DFT results

| Compound | Space group | System | Functional | Remark | Seebeck coefficient at 900 K and a carrier concentration of 1e+18 cm⁻³ [uV/K] | Seebeck coefficient at 900 K and a carrier concentration of 1e+19 cm⁻³ [uV/K] | Seebeck coefficient at 900 K and a carrier concentration of 1e+20 cm⁻³ [uV/K] | Seebeck coefficient at 900 K and a carrier concentration of 1e+21 cm⁻³ [uV/K] |
|---|---|---|---|---|---|---|---|---|
| hexagonal CdTe | - | holes in the valence band | r2SCAN + spin-orbit coupling | The undoped crystal's own electrons and holes change the coefficient by 10 μV/K or more up to 10¹⁸ per cm³ at 900 K, and the second set's often at heavier doping and lower temperature too. Those values hang on the gap, and on giving electrons and holes the same relaxation time. r2SCAN usually makes a gap too narrow. HSE06 gives these bands a gap of 1.32 eV | 617 | 430 | 239 | 88 |
| C4H5AgN4S2 | P-1 | holes | r2SCAN + spin-orbit coupling | The holes are so heavy that they may hop rather than move in bands, which the calculation assumes | 745 | 546 | 347 | 145 |